Simulation summary

We ran MACE-MPA-0 (machine-learned potential) on ZnHg3S4 in I-42m and found that its unit cell volume (16 atoms) is 402.1 Å³ and its volume per atom is 25.13 Å³.

When In$_2$Pd$_3$Ag$_3$Au$_2$ in Pm is calculated with DFT (PBE), the unit cell volume is 181.8 Å³ and the number of formula units Z is 1.

When Zr4BN3 in Pm-3m is calculated with r2SCAN meta-GGA, the unit cell volume (Z = 1) is 100.9 Å³ and the volume per atom is 12.61 Å³.

When Mn3FeCoPd2Ni in C2/m is calculated with DFT (PBEsol), the unit cell volume (Z = 2) is 207.2 Å³ and the volume per atom is 12.95 Å³.